PbTcF6 (space group C2/m) | r²SCAN | conventional cell volume (16 atoms) 295.0 Å³
HfZr3Se8 (space group P-43m, No. 215) | DFT-LDA | volume of the conventional unit cell 275.5 Å³ | number of atoms in the cell 12
ScBC (space group P63/mmc, No. 194) | rev-vdW-DF2 | unit cell volume 53.28 Å³ | number of atoms in the cell 6
Mg6Ga3Si2Ge (space group C2, No. 5) | HSE | unit cell volume 469.5 Å³ | number of formula units Z 2 | volume per atom 19.56 Å³
Ta2Sn (space group I4/mmm, No. 139) | HSEsol | volume of the unit cell 111.0 Å³ | number of atoms in the cell 6
Mg2TlAl2 (space group P2/m, No. 10) | HSEsol+SOC | cell volume V 101.9 Å³ | number of atoms in the cell 5
3R-WS2 (space group R3m, No. 160) | PBE+D3(BJ) | unit-cell volume (hexagonal axes, Z = 3) 156.5 Å³
Ag6AsPO8 (space group R3) | r²SCAN | cell volume V (hexagonal axes) 675.8 Å³ | number of atoms in the cell 48 | volume per atom 14.08 Å³
AcCuOS (space group P4/nmm, No. 129) | r²SCANh | cell volume V 145.4 Å³ | number of formula units Z 2
Al2In2PAs3 (space group Pm, No. 6) | RPBE | volume of the unit cell 209.7 Å³ | number of atoms in the cell 8
Mn2B2Si (space group Cmmm, No. 65) | r²SCAN+rVV10 | volume of the unit cell 83.16 Å³ | number of atoms in the cell 10
KMgInSb2 (space group I-4m2) | r²SCAN+rVV10 | volume of the conventional unit cell (10 atoms) 319.4 Å³ | volume per atom 31.94 Å³
NiMnF6 (space group Fm-3m, No. 225) | GGA-PBE | conventional cell volume (Z = 4) 442.9 Å³
V3Fe2Ir (space group Pmma) | GGA-PBE | cell volume V 150.1 Å³ | number of formula units Z 2
Cs3GaWO6 (space group Cmc21, No. 36) | r²SCAN | unit cell volume (88 atoms) 1910 Å³ | volume per atom 21.71 Å³
BaAg2GaF8 (space group P-1) | r²SCAN | unit cell volume 180.1 Å³ | number of atoms in the cell 12 | volume per atom 15.01 Å³